First-principles data

WTaMoRu5 [Cm] / r2SCAN / isotropic aggregate VP: 5.709 km/s / transverse elastic wave velocity in the polycrystal: 2.891 km/s / Debye temperature from elastic constants: 394.6 K
TlKHgTe [F-43m] / PET-OMat-S (machine-learned potential) / isotropic aggregate VP: 1.841 km/s / transverse elastic wave velocity in the polycrystal: 0.804 km/s / Debye temperature from elastic constants: 82.41 K
pyrite-type NiP₂ / r2SCAN / isotropic aggregate VP: 7.871 km/s / transverse elastic wave velocity in the polycrystal: 4.806 km/s / Debye temperature from elastic constants: 665.4 K
KYbBr3 [Pm-3m] / MACE-MPA-0 (machine-learned potential) / isotropic aggregate VP: 2.986 km/s / transverse elastic wave velocity in the polycrystal: 1.668 km/s / Debye temperature from elastic constants: 165.9 K
cubic CoRh₇ [Fm3̄m] / PET-OMat-S (machine-learned potential) (remark: not the ground state) / isotropic aggregate VP: 5.858 km/s / transverse elastic wave velocity in the polycrystal: 3.393 km/s / Debye temperature from elastic constants: 468.1 K
cubic Y₃TiO [Pm3̄m] / SevenNet-l3i5 (machine-learned potential) / isotropic aggregate VP: 5.197 km/s / transverse elastic wave velocity in the polycrystal: 2.406 km/s / Debye temperature from elastic constants: 292.4 K